DFT-r2SCAN gives rhombohedral Y2Pd6Si in R-3m an unscreened intraband plasma energy of 4.51 eV, a minimum principal-axis bare plasma energy ħω_p,min of 3.55 eV, a lowest plasmon frequency of 10.74 eV, a solar absorptance α_s (opaque) of 42 %, a fraction of daylight transmitted by a 10-nm-thick film of 21 % and a hyperbolic bandwidth of 0.00 eV. DFT-r2SCAN predicts that a neutral missing gallium atom in tetragonal Rh2HfGa in I4/mmm (Ga-rich) has a defect formation energy of 2.68 eV. DFT-r2SCAN predicts that MgMnMo2N4 in P2/c (at 300 K) has a lattice thermal conductivity κ_L of an individual 100 nm crystallite along the a axis of 6.7 W/(m·K), an intragranular κ_lat along the b axis (grain size 100 nm) of 26 W/(m·K) and a κ_L along c in a single 100 nm grain of 24 W/(m·K). r2SCAN+rVV10 gives monoclinic C6H4Cl2CuN2 in P2_1/c a ΔE_f of -0.09 eV/atom. r2SCAN+rVV10 gives Tl(0001) on TiC(001) (rock salt structure) a reversible work per unit area to separate the interface into two free surfaces of 1.09 J m⁻², an interfacial work of adhesion (bounded above by 2γ of the metal) of 0.94 J m⁻², a contact angle of 0 deg and an equilibrium interfacial distance d_0 of 2.56 Å. DFT-r2SCAN gives tetragonal CaMg5Ta2O2N6 in P4bm a calculated electronic band gap of 1.63 eV. DFT-HSE06 predicts that a (110) slab of orthorhombic HgZn3Se4 in Pmn2_1 (Se-terminated, with Zn and Se beneath, from the bulk band edges) has a surface EA of 4.37 eV. DFT-PBEsol predicts that MgAg2GeSe4 in I-42m has a ΔE_f of -0.41 eV/atom. PET-OMat-S (machine-learned potential) predicts that a neutral Ge-on-Mg antisite in YbMgGe in Pnma (24-atom cell, from the pure elements) (remark: doubtful: it relaxed to a cell whose proportions differ from the given one's by over 8%) has a defect formation energy of 0.27 eV. r2SCAN+U and HSE06 gives LiMnP3O9 in P212121 a maximum thickness-shear-mode (TSM) coupling coefficient k² of 0.4 %, a largest effective e_31 of a substrate-clamped film of 0.11 C/m2 and a maximum energy harvesting figure of merit of 0.24 GPa. DFT-r2SCAN predicts that tetragonal La2Au4Ga3Sn in P-4m2 has a bulk elastic modulus of 96 GPa. DFT-r2SCAN predicts that tetragonal Mn2SnGe in I4mm (+2% biaxial strain in the (001) plane) has an electronic density of states near the Fermi level (within about 0.2 eV) of 0.742 states/eV per atom, an average electron speed at the Fermi level of 1.340 10⁵ m/s, an elastic strain energy of 9.916 meV/atom and an avg. in-plane stress (+ = tension) of 5.022 GPa. r2SCAN shifted to the HSE06 gap gives tetragonal Cs2CdPdF6 in I4/mmm a lowest photon energy with direct absorption coefficient α_dir ≥ 1 μm⁻¹ of 3.43 eV, a calculated E_onset − E_g of 0.18 eV, a lowest photon energy with direct absorption coefficient α_dir ≥ 10 μm⁻¹ of 5.64 eV, a direct absorption coefficient at 589 nm of 0.00 per μm and a theoretical maximum power conversion efficiency of a 0.5 μm thick solar cell from direct absorption of 1.4 %. DFT-HSE06 gives BaCaO2 in P63/mmc (remark: without LO-TO splitting) a top zone-centre optical mode of 503 1/cm. DFT-r2SCAN predicts that tetragonal Mg3InGa2 in P4/mmm has a density of states at the Fermi level of 0.34 per eV per atom. r2SCAN+U gives Ba2ZrWO6 in I4/mmm an average Bader volume per Ba atom of 21.9 Å³, an average Bader volume per Zr atom of 9.9 Å³, an average Bader volume per W atom of 10.8 Å³ and an average Bader volume per O atom of 13.1 Å³. DFT-r2SCAN gives Ho3ZrN4 in Cmmm an atomic volume of 13.6 Å³/atom. r2SCAN with HSE06 band edges predicts that a missing silicon atom in triclinic NaCa2Si3O8(OH) in P-1 (site 2i at 0.15 0.55 0.78, in the growth that favours it most) has a ΔE_f(q = -4) with the Fermi energy at the VBM of 19.27 eV. DFT-r2SCAN gives a pair made of a chlorine-on-oxygen substitution and a carbon-on-aluminum substitution in sapphire (Al2O3) (remark: C_Al–Cl_O can rearrange into a lower defect) a double donor level (2+/1+) above E_v of 3.09 eV and a donor level (1+/0) above E_v of 3.85 eV. DFT-r2SCAN gives tetragonal Fe2CoNiN in P4/mmm a R at λ = 450 nm of 43 %, a R at λ = 550 nm of 47 %, a R at λ = 633 nm of 51 % and a R at λ = 650 nm of 52 %. r2SCAN+U+rVV10 gives monoclinic CoCrI6 in C2/c a saturation magnetic polarisation J_s of 0.22 T and a spin polarization at E_F of 95 %. DFT-r2SCAN predicts that trigonal SrPtRuO6 in P312 has an average spin moment per Ru atom including induced moments of 1.99 μ_B. r2SCAN+rVV10 gives tetragonal NaTa13Bi2 in P4/mmm an atomic volume of 19.5 Å³/atom. DFT-r2SCAN gives orthorhombic GaNbO4 in Pnc2 an elastic stiffness constant C44 of 56.8 GPa, an elastic stiffness constant C55 of 52.9 GPa and an elastic stiffness constant C66 of 99.1 GPa. DFT-r2SCAN predicts that hexagonal Sr2Zn3In6 in P-62m has a R at λ = 450 nm of 68 %, a R at λ = 550 nm of 64 %, a R at λ = 633 nm of 62 % and a R at λ = 650 nm of 63 %. OFR2 predicts that L12 Ni3Si has an electronic density of states near the Fermi level (within about 0.2 eV) of 0.559 states/eV per atom and an average electron speed at the Fermi level of 1.526 10⁵ m/s. a fit to the RPA's screening (on r2SCAN's bands) gives orthorhombic SrCaSn in Pnma a range-separation parameter of the model dielectric function of 1.11 Å⁻¹. r2SCAN+rVV10 gives the (10-10) surface of La3MgBi5 in P63/mcm (ending in La over Bi) a surface formation energy of 0.64 J m⁻². PET-OMAD-S (machine-learned potential) gives orthorhombic La4AsPTe2 in Pmm2 an atomic volume of 30.3 Å³/atom. r2SCAN+rVV10 gives BiAsO4 in P21/c a modulus of rigidity (G) of 45 GPa and a modulus of elasticity in tension of 118 GPa. DFT-r2SCAN gives triclinic Ta3Ni7 in P-1 a bulk elastic modulus of 242 GPa. DFT-r2SCAN predicts that Na2MnSn2S6 in C2/m has an a-axis electron effective mass of 0.58 m₀, an effective mass of electrons along the crystallographic b axis of 0.75 m₀ and an effective electron mass along c* of 2.1 m₀.